First-principles data

| compound | space group | functional | remark | magnetic moment [μB/formula unit] |
|---|---|---|---|---|
| La5MgAl2 | Amm2 | PBEsol | - | 0.00 |
| NbON | Pca21 | r2SCAN+rVV10 | - | 0.00 |
| La₅Zn₂Te | I4/mcm | r2SCAN | - | 0.22 |
| Na₇Zn₃Cl₁₃ | P6₃ | r2SCAN | - | 0.00 |
| ZrTeI | Pmmn | vdW-DF3-opt2 | - | 0.00 |
| Sr₂IrRuFe₂Si₄ | C222 | LDA | - | 0.00 |
| RbBiRh₂O₆ | R3̄ | PBEsol | - | 0.00 |
| Ca₅Si₂N₆ | C2/m | r2SCAN | - | 0.00 |
| CaNiSiO₄·H₂O | Cc | r2SCAN+U | - | 2.0 |
| Cs11BaYZr5As12 | P1 | r2SCAN | - | 0.00 |
| CaGe₂O₅ | P1̄ | HSE06 | - | 0.00 |
| IrCo | P6₃/mmc | PBEsol | not the ground state | 1.96 |
| YCuS2 | P21/c | r2SCAN+rVV10 | - | 0.00 |
| CoCu | P6̄m2 | PBEsol | - | 1.68 |
| Sr₆NiIn₂ | P6̄2m | r2SCAN | - | 0.00 |
| TiIrGe | Pnma | r2SCAN | - | 0.00 |
| TaNi₃Ir₄ | I4/mmm | r2SCAN | - | 1.29 |
| Ni₇Pd₂ | P3̄1m | WC | another spin order may be lower | 5.21 |
| TaNbRuCo3 | R3m | PBEsol | doubtful | 0.24 |
| TaOsAgO₆ | P312 | r2SCAN+rVV10 | another spin order may be lower | 2.00 |
| CuAlF₆ | R3̄ | PBEsol+SOC | - | 2.00 |
| CeTm2O4 | Pnma | r2SCAN+U | 4f moments left out; the magnetic order is undecided | 0.00 |
| LaSc₄Te₆ | Cmcm | r2SCAN | - | 0.00 |
| TcCl₂F₂ | Immm | r2SCAN+rVV10 | - | 0.00 |